AgNCO (space group R3m) was studied in HSE06, where its calculated band gap equals 3.18 eV.
Within HSE06, the potassium plutonium bromide KPuBr$_{6}$ (space group R$\bar{3}$) is found to have a calculated band gap of 1.50 eV.